Computed values

- MnSn2TeO8 [Cmmm, orthorhombic]: r2SCAN+U volume of the conventional unit cell (24 atoms) 286.1 Å³
- RbFeSi2O6 [Fdd2, orthorhombic]: PBE volume of the conventional unit cell 1388 Å³, number of formula units Z 8
- Pb2MoO5 [I4mm]: HSE06 volume of the conventional unit cell (16 atoms) 312.4 Å³, volume per atom 19.52 Å³
- Pr3InN [Pm-3m, cubic]: PBEsol volume of the conventional unit cell 114.2 Å³, number of atoms in the cell 5
- SrAgGa3 [Fmm2, orthorhombic]: r²SCAN volume of the conventional unit cell (Z = 4) 426.4 Å³
- Nb2CN [Imma, orthorhombic]: SevenNet-0 (machine-learned potential) volume of the conventional unit cell 360.4 Å³, number of formula units Z 8, volume per atom 11.26 Å³
- LiBiTe2 [R-3m, rhombohedral]: HSE06 volume of the conventional unit cell (hexagonal axes) 351.7 Å³, number of formula units Z 3
- KRbIn2As2O [Cm, monoclinic]: r2SCANh volume of the conventional unit cell (14 atoms) 374.5 Å³
- Pd2In3 [P-3m1]: r²SCAN volume of the conventional unit cell 99.80 Å³, number of formula units Z 1
- Ag6InSb [I4/mmm, tetragonal]: MS-PBEl volume of the conventional unit cell (16 atoms) 303.7 Å³
- Zr5O3 [C2/m, monoclinic]: r²SCAN volume of the conventional unit cell (Z = 6) 713.8 Å³
- Pd6AuIn2 [C2/m, monoclinic]: r²SCAN volume of the conventional unit cell 292.7 Å³, number of atoms in the cell 18
- LaSmThAl6 [P-6m2, hexagonal]: r²SCAN volume of the conventional unit cell 215.6 Å³, number of formula units Z 1, volume per atom 23.96 Å³
- Mg2TiO4 [Pbam, orthorhombic]: rigid-ion Morse (force field) volume of the conventional unit cell (14 atoms) 146.0 Å³
- layered perovskite Sr2MoO4 [I4/mmm]: PBEsol volume of the conventional unit cell 192.4 Å³, number of atoms in the cell 14
- Zr2MnIn [P4/mmm]: r²SCAN volume of the conventional unit cell (4 atoms) 76.48 Å³